Simulation summary

Crystal, Space group, Theory, V/N [Å³ per atom]
Ti3PdZn6, P21/m, r²SCAN, 14.8